Simulation summary

When NiSb2O4 in P42/mbc is calculated with PET-OMat-S (machine-learned potential) (remark: not the ground state; doubtful: the cell isn't fully relaxed), the volume of the unit cell (Z = 4) is 437.8 Å³.
We ran r²SCAN on CaY3Ru in P2_1/m, No. 11 and found that its volume of the conventional unit cell (Z = 2) is 301.2 Å³ and its volume per atom is 30.12 Å³.
When Ag2CdGeSeTe3 in Cm, No. 8 is calculated with optB88-vdW, the unit cell volume is 501.9 Å³ and the number of atoms in the cell is 16.
When Hf2Ni4ZnIn in P-3m1, No. 164 is calculated with GGA-PBEsol, the unit cell volume is 117.4 Å³ and the number of atoms in the cell is 8.